Cu2InAlSe3S [P1] | r2SCAN | minimum Cu–S interatomic distance 2.27 Å | minimum Al–S interatomic distance 2.28 Å | minimum Al–Se interatomic distance 2.40 Å | minimum In–S interatomic distance 2.51 Å
orthorhombic Sc2RhCuAl4 [Amm2, no. 38] | r2SCAN | 3d orbital population per Sc atom (occupied states) 1.8 | normalized first moment of the occupied Sc 3d projected density of states about EF -1.88 eV | 4d orbital population per Rh atom (occupied states) 8.5 | normalized first moment of the occupied Rh 4d projected density of states about EF -3.01 eV | 3d orbital population per Cu atom (occupied states) 9.7 | normalized first moment of the occupied Cu 3d projected density of states about EF -3.89 eV